Calculated properties

Na2MgIrO4 (P2/m)
functional: r²SCAN
solar absorptance of an opaque sample: 84 %
luminous transmittance of a 10 nm thick film: 85 %
spectral width of the indefinite-permittivity range: 0.47 eV
average interband dielectric loss factor ε″ over the 800–2500 nm band: 0.97

Sr2InSn2 (C2/m)
functional: r²SCAN
solar absorptance of an opaque sample: 49 %
luminous transmittance of a 10 nm thick film: 20 %
spectral width of the indefinite-permittivity range: 0.00 eV
average interband dielectric loss factor ε″ over the 800–2500 nm band: 21

K2Mg5Sn3 (I4/mmm)
functional: r²SCAN
solar absorptance of an opaque sample: 51 %
luminous transmittance of a 10 nm thick film: 15 %
spectral width of the indefinite-permittivity range: 0.10 eV
average interband dielectric loss factor ε″ over the 800–2500 nm band: 6.2